{"compound": "ZnGeAsP", "space_group": "#24", "system": "holes", "method": "r²SCAN + spin-orbit coupling", "remark": "The undoped crystal's own electrons and holes change the coefficient by 10 μV/K or more up to 10¹⁸ per cm³ at 900 K, and the second set's often at heavier doping and lower temperature too. Those values hang on the gap, and on giving electrons and holes the same relaxation time. r2SCAN usually makes a gap too narrow. HSE06 gives these bands a gap of 1.60 eV", "300 K Seebeck coefficient when doped to 1e+18 carriers per cubic centimeter [uV/K]": 446, "300 K Seebeck coefficient when doped to 1e+19 carriers per cubic centimeter [uV/K]": 260, "300 K Seebeck coefficient when doped to 1e+20 carriers per cubic centimeter [uV/K]": 117, "300 K Seebeck coefficient when doped to 1e+21 carriers per cubic centimeter [uV/K]": 41}
{"compound": "Sc3IrC4", "space_group": "#71", "method": "r²SCAN + spin-orbit coupling", "remark": "The undoped crystal's own electrons and holes change the coefficient by 10 μV/K or more up to 10²¹ per cm³ at 300 K, up to 10²¹ at 600 K and up to 10²¹ at 900 K, and the second set's often at heavier doping and lower temperature too. Those values hang on the overlap, and on giving electrons and holes the same relaxation time. r2SCAN can close a real gap", "thermoelectric power of the undoped crystal parallel to the a axis at 300 K [uV/K]": 3, "thermoelectric power of the undoped crystal parallel to the a axis at 600 K [uV/K]": 5, "thermoelectric power of the undoped crystal parallel to the a axis at 900 K [uV/K]": 7, "undoped b-axis Seebeck coefficient at 300 K [uV/K]": 12, "undoped b-axis Seebeck coefficient at 600 K [uV/K]": 23, "undoped b-axis Seebeck coefficient at 900 K [uV/K]": 31}
{"compound": "LaFe4Al8(110) surface", "space_group": "#139", "system": "terminated by a half layer of LaFe2, with 2 Al beneath", "method": "r2SCAN", "local moment on the iron atoms nearest the surface [μB]": 2.80}
{"compound": "MnPO4", "space_group": "C2/c", "method": "HSE06", "calculated smallest direct gap [eV]": 2.74}
{"compound": "Cs2PbCrCl6", "space_group": "#87", "method": "r²SCAN+U+rVV10", "electron DOS mass m_de [m_e]": 8.1, "effective density of states in the conduction band at 300 K [cm⁻³]": 5.7e+20, "gap to the next-higher conduction band in the same spin channel [eV]": 1.30, "effective mass of a hole (m*_h) [m_e]": 3.2, "density-of-states mass m_d* for holes [m_e]": 3.0, "effective density of states at the valence band edge at 300 K [cm⁻³]": 1.3e+20}
{"compound": "Y6Se5", "space_group": "C2/m", "method": "r²SCAN+rVV10", "density of electronic states at ε_F [per eV per atom]": 0.50}
{"compound": "ScGaAl2N4", "space_group": "Cm", "method": "HSE06", "enthalpy of formation [eV/atom]": -1.3}
{"compound": "Ti2TaNb3(010) surface", "space_group": "#2", "system": "d_slab = 5.3 Å", "method": "r2SCAN", "surface energy γ [J m⁻²]": 2.5}
{"compound": "Co(NH3)2Cl2", "space_group": "C2/m", "method": "r²SCAN+U+rVV10 and HSE06", "low-frequency dielectric constant": 5}
{"compound": "Al4Sb3As", "space_group": "#166", "method": "PBEsol", "softest optical mode frequency at q = 0 (negative if unstable) [cm⁻¹]": 60.59}
{"compound": "Rb3Na2OsO6", "space_group": "#12", "method": "HSE06", "calculated E_gap [eV]": 1.2}
{"compound": "FeC6H2O4N2·2H2O", "space_group": "#2", "method": "r²SCAN+rVV10", "upper limit of the phonon spectrum [cm⁻¹]": 3529, "highest long-wavelength LO phonon frequency ω_LO [cm⁻¹]": 3529, "mean vibrational frequency [cm⁻¹]": 951, "Debye temperature from the mean phonon frequency [K]": 1825, "maximum phonon gap [cm⁻¹]": 1459, "ZPE [meV atom⁻¹]": 176.9}
{"compound": "PbGa2Br8", "space_group": "C2/m", "method": "r²SCAN+rVV10 shifted to the HSE06 gap", "refractive index along the b axis at 589 nm": 1.91, "n at 589 nm along the indicatrix axis 24° from the crystallographic c axis": 1.99, "refractive index n at 17° from [100] (λ = 589 nm)": 2.02}
{"compound": "CdAlSiAs3", "space_group": "#122", "method": "HSEsol", "cell volume per atom [Å^3/atom]": 23}
{"compound": "largely disordered NiTa on amorphous Al2O3 with 2 O/nm² between them", "method": "r²SCAN with HSE06 band edges", "remark": "a learned potential made the glass; doubtful", "hole injection barrier [eV]": 4.323}
{"compound": "BaAg2S2", "space_group": "#141", "method": "r²SCAN+rVV10", "Ag 4d PDOS per atom integrated over occupied states": 9.8, "occupied Ag 4d band center relative to the valence band maximum [eV]": -3.18, "Ba 5p PDOS per atom integrated over occupied states": 6.0, "occupied Ba 5p band center relative to the valence band maximum [eV]": -11.98, "S 3p PDOS per atom integrated over occupied states": 5.2, "occupied S 3p band center relative to the valence band maximum [eV]": -1.97}
{"compound": "LiHgAsCl6", "space_group": "#5", "method": "r2SCAN", "r2SCAN gap without SOC [eV]": 2.64}
{"compound": "CaScMgIn", "space_group": "F-43m", "method": "HSE06", "calculated E_gap [eV]": 0.0}
{"compound": "SrCaCu2F8", "space_group": "#82", "method": "r²SCAN and HSE06", "strongest IR peak position [cm⁻¹]": 438, "integrated molar absorption coefficient of the strongest IR band [km/mol]": 1347, "summed IR intensity ΣI_IR [km/mol]": 2808, "highest polar longitudinal optical phonon frequency [cm⁻¹]": 555}
{"compound": "potassium strontium hexanitrocuprate(II) (K2SrCu(NO2)6)", "space_group": "#69", "method": "r2SCAN", "compression modulus [GPa]": 35}
{"compound": "CuCd2GaS4", "space_group": "Cm", "method": "r2SCAN", "compression modulus [GPa]": 64}
{"compound": "Ag2AuAsS4", "space_group": "I-4", "system": "electrons", "method": "r²SCAN + spin-orbit coupling", "remark": "The undoped crystal's own electrons and holes change the coefficient by 10 μV/K or more up to 10¹⁸ per cm³ at 600 K and up to 10¹⁹ at 900 K, and the second set's often at heavier doping and lower temperature too. Those values hang on the gap, and on giving electrons and holes the same relaxation time. r2SCAN usually makes a gap too narrow. HSE06 gives these bands a gap of 0.83 eV", "largest ratio of power factor to scattering time at 300 K [×10¹⁰ W/(m K² s)]": 0.97, "largest ratio of power factor to scattering time at 600 K [×10¹⁰ W/(m K² s)]": 3.4, "largest ratio of power factor to scattering time at 900 K [×10¹⁰ W/(m K² s)]": 10}
{"compound": "CeBrCl2", "space_group": "#11", "method": "r²SCAN+U", "energy above hull (E_hull) [meV atom⁻¹]": 0.0, "D_calc [g/cm³]": 4.33}
{"compound": "Sc6MnGeN", "space_group": "#216", "method": "HSE06", "calculated E_gap [eV]": 0.0}
{"compound": "Cu4TiS4", "space_group": "#121", "system": "for T = 300 K", "method": "r2SCAN", "cubic anharmonicity of the forces at classical thermal amplitudes as a percentage of the harmonic term": 20, "percentage of the inverse lifetime of heat-carrying phonons due to four-phonon collisions": 13, "Wigner coherence term as a percentage of total κ_L": 4}
{"compound": "Zr2Ta2MoC5(010) surface", "space_group": "#44", "system": "d_slab = 9.0 Å", "method": "HSE06", "electronic DOS in a window of about ±0.2 eV centered on the Fermi energy [states/eV per atom]": 0.244}
{"compound": "ScIn3C3", "space_group": "#194", "method": "SCAN+rVV10", "directional harmonic mean hole mass ⟨1/m_h*⟩⁻¹ [m_e]": 0.187}
{"compound": "Y3Rh2Ag", "space_group": "#123", "method": "r2SCAN", "density of electronic states at ε_F [per eV per atom]": 0.58}
{"compound": "CmHCl2", "space_group": "#160", "system": "for T = 300 K", "method": "r²SCAN+rVV10", "50% thermal conductivity accumulation frequency at 100 nm grain size [cm⁻¹]": 68, "90% thermal conductivity accumulation frequency at 100 nm grain size [cm⁻¹]": 115}
{"compound": "CaBi2O4", "space_group": "#15", "system": "self-trapped electron polaron", "method": "r2SCAN", "remark": "no self-trapped carrier was found", "stabilisation energy of the self-trapped state [eV]": 0.00}
{"compound": "HfPd8Ga2", "space_group": "#12", "method": "r2SCAN", "Hf 5d PDOS per atom integrated over occupied states": 2.6, "hafnium 5d band centre (filled states only, Fermi level at zero) [eV]": -3.21, "Pd 4d PDOS per atom integrated over occupied states": 9.3, "palladium 4d band centre (filled states only, Fermi level at zero) [eV]": -3.01, "Ga 4s PDOS per atom integrated over occupied states": 1.1, "gallium 4s band centre (filled states only, Fermi level at zero) [eV]": -7.08}
{"compound": "Ba2BiInO6", "space_group": "#225", "method": "r2SCAN", "D_calc [g/cm³]": 7.61, "energy above the convex hull of competing phases [meV atom⁻¹]": -29, "cohesive energy [eV/atom]": 4.72}